compound & space group & method & unscreened plasma frequency [eV] & rms electron group velocity at E$_{F}$ [×10⁵ m/s] & interconnect figure of merit ρλ [×10⁻¹⁶ Ω m²] & minimum plasma frequency [eV] & ω$_{p}$,max [eV] & product of resistivity and electron mean free path along the most favourable axis [×10⁻¹⁶ Ω m²] \\
\hline
hexagonal In$_{3}$Ag$_{2}$RhMg$_{3}$ & P$\bar{6}$2m, No. 189 & r2SCAN & 5.11 & 8.27 & 17.4 & 4.28 & 5.48 & 15.7 \\
orthorhombic Ni$_{4}$Sr$_{3}$As$_{4}$ & Immm, No. 71 & r2SCAN & 3.05 & 3.30 & 18.6 & 2.35 & 3.69 & 13.9 \\
Ca8Mg2In & Imm2 & r2SCAN & 2.32 & 2.86 & 28.1 & 2.11 & 2.61 & 23.3 \\
tetragonal Al$_{2}$IrV & P4/mmm, No. 123 & r2SCAN & 2.77 & 2.44 & 18.6 & 2.09 & 3.05 & 14.3 \\